DFT results

PdAu2F8 [P2_1/c, no. 14] was studied in HSE, where its clamped-ion dielectric permittivity ε(∞) equals 3.01, its refr. index equals 1.73, its birefringence Δn equals 0.298, its sub-bandgap reflectance equals 0.072 and its optical polarizability equals 15.1 Å³ per formula unit. Na5Nd4Ge4O16F [I-4, no. 82] was studied in HSE, where its clamped-ion dielectric permittivity ε(∞) equals 3.06, its refr. index equals 1.75, its birefringence Δn equals 0.023, its sub-bandgap reflectance equals 0.074 and its optical polarizability equals 40.1 Å³ per formula unit.